First-principles data

We ran r2SCAN on Cu2Te2Se [#12] and found that its volume of the unit cell is 221.4 Å³ and its number of formula units Z is 2. When ordered MgS0.5Se0.5 [#122] is calculated with PET-OMAD-S (machine-learned potential), the volume of the unit cell is 388.3 Å³ and the number of atoms in the cell is 16. We ran r2SCAN on ZnMgCd2Y4As4O4 [#121] and found that its volume of the unit cell (32 atoms) is 588.5 Å³ and its volume per atom is 18.39 Å³. We ran N12 on SnC [P63mc] and found that its volume of the unit cell is 126.0 Å³ and its number of formula units Z is 4. We ran GFN1-xTB (tight binding) on CSi3 [#12] and found that its volume of the unit cell (Z = 4) is 264.1 Å³ and its volume per atom is 16.51 Å³. When V3Pd6CuAg2 [Cmmm] is calculated with PET-MAD-S 1.6 (machine-learned potential), the volume of the unit cell is 351.3 Å³ and the number of atoms in the cell is 24. When HgAg2SiS3Se [#8] is calculated with r2SCAN, the volume of the unit cell is 369.7 Å³ and the number of atoms in the cell is 16. We ran r2SCAN on Pt3Na2Sb [#166] and found that its volume of the unit cell (hexagonal axes) is 339.7 Å³ and its number of formula units Z is 3. We ran r2SCAN on MgNi [P4/mmm] and found that its volume of the unit cell is 27.34 Å³ and its number of formula units Z is 1. When rock salt ScAs is calculated with r2SCAN, the volume of the unit cell is 164.8 Å³ and the number of atoms in the cell is 8. We ran r2SCAN+rVV10 on Nb3TeBr7 [#156] and found that its volume of the unit cell (11 atoms) is 300.4 Å³. When HgGeSb2 [#160] is calculated with PBEsol, the volume of the unit cell (hexagonal axes) is 379.6 Å³ and the number of atoms in the cell is 12. When GdPd3 [Pm-3m] is calculated with BLYP, the volume of the unit cell is 75.84 Å³, the number of formula units Z is 1 and the volume per atom is 18.96 Å³. We ran PBE on AlLuO3 [#155] and found that its volume of the unit cell (hexagonal axes) is 338.8 Å³ and its number of formula units Z is 6. We ran MACE-MPA-0 (machine-learned potential) on AlCr2 [#140] and found that its volume of the unit cell is 161.8 Å³ and its number of formula units Z is 4. When ZnCdSSe [#160] is calculated with Stillinger-Weber (force field), the volume of the unit cell (hexagonal axes) is 285.9 Å³, the number of formula units Z is 3 and the volume per atom is 23.82 Å³. We ran PET-OMAD-S (machine-learned potential) on SnZnPbS3 [#156] and found that its volume of the unit cell (6 atoms) is 128.0 Å³. We ran AM05 on Bi3PtRh4La2 [#115] and found that its volume of the unit cell is 215.0 Å³ and its number of formula units Z is 1. We ran GFN1-xTB (tight binding) on AlIn2Ga3P6 [Cm] and found that its volume of the unit cell is 558.0 Å³ and its number of formula units Z is 2. When SnNi2Pt [#225] is calculated with PBEsol, the volume of the unit cell (Z = 4) is 219.1 Å³. When SnPt6Mg [#123] is calculated with OFR2, the volume of the unit cell (8 atoms) is 124.3 Å³. When AlCNi3 [#221] is calculated with PBEsol, the volume of the unit cell (Z = 1) is 51.88 Å³. We ran r2SCAN on Ni3Sb2Te2 [Cm] and found that its volume of the unit cell is 277.3 Å³ and its number of atoms in the cell is 14. We ran PBEsol on NiS [#225] and found that its volume of the unit cell is 100.9 Å³ and its number of formula units Z is 4.